Computed values

Task: estimate the DFT-r2SCAN result for NpPd2Si2 in I4/mmm.
Answer: ε1 at 633 nm -3.4 and imaginary part of the dielectric function at 633 nm 13

Task: estimate the r2SCAN+rVV10 result for SiSeS in P21/c.
Answer: effective mass of electrons at an angle of 19° to the normal of the ab plane 0.59 m0, effective mass of electrons along the crystallographic b axis 0.84 m0 and conduction-band effective mass at 19° from the a axis 1.6 m0

Q: What does DFT-r2SCAN give for Sc2RuSn2 in C2/m?
A: The ε1 at 633 nm is 2.1 and the imaginary part of the dielectric function at 633 nm is 20.

Q: What does r2SCAN shifted to the HSE06 gap give for NaCl-type copper(I) bromide?
A: The α_dir(589 nm) is 0.00 per μm and the maximum theoretical PV efficiency for a 0.5-micrometer-thick absorber (direct absorption only) is 0.1 %.

Q: What does DFT-HSE06 give for Mg on Ga's site in GaAl4Sb5 in Imm2?
A: The trap level Et − Ev (-/0) is 0.03 eV and the trap depth Ec − Et (-/0) is 1.57 eV.

Q: What does DFT-r2SCAN give for K3NaF6 in C2/c?
A: The electron effective mass for density of states calculations is 32 m0, the Nc at room temperature is 4.6e+21 cm⁻³, the energy of the next same-spin conduction band above the lowest conduction band is 0.00 eV, the hole density-of-states effective mass is 29 m0, the Nv at room temperature is 3.9e+21 cm⁻³ and the energy offset ΔE to the next same-spin valence band is 0.00 eV.

Task: estimate the DFT-HSE06 result for F-43m GaP(100) on I-42d ZnGeP2(100), fit 3 (remark: not checked against measurements).
Answer: valence band discontinuity ΔEv (positive if higher in GaP) -0.10 eV and conduction band discontinuity ΔEc (positive if higher in GaP) 0.25 eV

Q: What does DFT-r2SCAN give for Ac2BiIrO8 in P-1 (at 600 K)?
A: The cubic-to-harmonic force ratio in percent at classical thermal displacements is 21, the four-phonon percentage of the total scattering rate of heat-carrying phonons is 10 and the coherences' conductivity κC as a percentage of total lattice thermal conductivity is 9.